Computed values

At the r²SCAN level, Y3Au4Al2 (Amm2) shows a Drude plasma frequency of 3.82 eV, a Fermi-surface rms average of vF of 4.14 ×10⁵ m/s, a resistivity–mean free path product (ρλ) of 16.1 ×10⁻¹⁶ Ω m², a min. plasma freq. of 2.88 eV, a maximum plasma frequency of 5.10 eV and a product of bulk resistivity and mean free path (ρ0λ) along the optimal axis of 8.99 ×10⁻¹⁶ Ω m².
According to r²SCAN, Zr5Pd4Zn (P4/mmm) has a Drude plasma frequency of 4.52 eV, a Fermi-surface rms average of vF of 4.14 ×10⁵ m/s, a resistivity–mean free path product (ρλ) of 10.8 ×10⁻¹⁶ Ω m², a min. plasma freq. of 3.45 eV, a maximum plasma frequency of 4.98 eV and a product of bulk resistivity and mean free path (ρ0λ) along the optimal axis of 9.23 ×10⁻¹⁶ Ω m².
According to r²SCAN, MgRuZn2 (P4/mmm) has a Drude plasma frequency of 5.30 eV, a Fermi-surface rms average of vF of 6.09 ×10⁵ m/s, a resistivity–mean free path product (ρλ) of 11.4 ×10⁻¹⁶ Ω m², a min. plasma freq. of 4.49 eV, a maximum plasma frequency of 5.67 eV and a product of bulk resistivity and mean free path (ρ0λ) along the optimal axis of 9.91 ×10⁻¹⁶ Ω m².
According to r²SCAN, TaVIr2 (P4/mmm) has a Drude plasma frequency of 4.95 eV, a Fermi-surface rms average of vF of 4.85 ×10⁵ m/s, a resistivity–mean free path product (ρλ) of 10.6 ×10⁻¹⁶ Ω m², a min. plasma freq. of 4.56 eV, a maximum plasma frequency of 5.13 eV and a product of bulk resistivity and mean free path (ρ0λ) along the optimal axis of 9.87 ×10⁻¹⁶ Ω m².
At the r²SCAN level, Sc5TiPd6 (Immm) shows a Drude plasma frequency of 4.90 eV, a Fermi-surface rms average of vF of 4.69 ×10⁵ m/s, a resistivity–mean free path product (ρλ) of 10.4 ×10⁻¹⁶ Ω m², a min. plasma freq. of 4.38 eV, a maximum plasma frequency of 5.23 eV and a product of bulk resistivity and mean free path (ρ0λ) along the optimal axis of 9.13 ×10⁻¹⁶ Ω m².
According to r²SCAN, Ba3Ca2Mg3 (Immm) has a Drude plasma frequency of 2.53 eV, a Fermi-surface rms average of vF of 3.73 ×10⁵ m/s, a resistivity–mean free path product (ρλ) of 31.7 ×10⁻¹⁶ Ω m², a min. plasma freq. of 2.20 eV, a maximum plasma frequency of 3.00 eV and a product of bulk resistivity and mean free path (ρ0λ) along the optimal axis of 23.2 ×10⁻¹⁶ Ω m².
At the r²SCAN level, KAu5 (P6/mmm) shows a Drude plasma frequency of 5.60 eV, a Fermi-surface rms average of vF of 10.7 ×10⁵ m/s, a resistivity–mean free path product (ρλ) of 17.4 ×10⁻¹⁶ Ω m², a min. plasma freq. of 4.98 eV, a maximum plasma frequency of 6.67 eV and a product of bulk resistivity and mean free path (ρ0λ) along the optimal axis of 12.7 ×10⁻¹⁶ Ω m².
According to r²SCAN, Co3Rh2Pt2 (C2/m) has a Drude plasma frequency of 4.70 eV, a Fermi-surface rms average of vF of 3.39 ×10⁵ m/s, a resistivity–mean free path product (ρλ) of 9.07 ×10⁻¹⁶ Ω m², a min. plasma freq. of 4.40 eV, a maximum plasma frequency of 4.88 eV and a product of bulk resistivity and mean free path (ρ0λ) along the optimal axis of 8.07 ×10⁻¹⁶ Ω m².
According to r²SCAN, Hf3Ta3N (Fd-3m) has a Drude plasma frequency of 2.07 eV, a Fermi-surface rms average of vF of 1.86 ×10⁵ m/s and a resistivity–mean free path product (ρλ) of 24.0 ×10⁻¹⁶ Ω m².
At the r²SCAN level, Pd7Al2Si2 (Imm2) shows a Drude plasma frequency of 3.80 eV, a Fermi-surface rms average of vF of 6.11 ×10⁵ m/s, a resistivity–mean free path product (ρλ) of 22.5 ×10⁻¹⁶ Ω m², a min. plasma freq. of 3.16 eV, a maximum plasma frequency of 4.44 eV and a product of bulk resistivity and mean free path (ρ0λ) along the optimal axis of 16.0 ×10⁻¹⁶ Ω m².
At the r²SCAN level, YPt2Al3 (C2/m) shows a Drude plasma frequency of 4.11 eV, a Fermi-surface rms average of vF of 5.25 ×10⁵ m/s, a resistivity–mean free path product (ρλ) of 16.2 ×10⁻¹⁶ Ω m², a min. plasma freq. of 3.11 eV, a maximum plasma frequency of 5.49 eV and a product of bulk resistivity and mean free path (ρ0λ) along the optimal axis of 9.63 ×10⁻¹⁶ Ω m².
At the r²SCAN level, Pd6Zn2Bi (C2/m) shows a Drude plasma frequency of 4.23 eV, a Fermi-surface rms average of vF of 4.53 ×10⁵ m/s, a resistivity–mean free path product (ρλ) of 13.4 ×10⁻¹⁶ Ω m², a min. plasma freq. of 3.60 eV, a maximum plasma frequency of 4.86 eV and a product of bulk resistivity and mean free path (ρ0λ) along the optimal axis of 10.9 ×10⁻¹⁶ Ω m².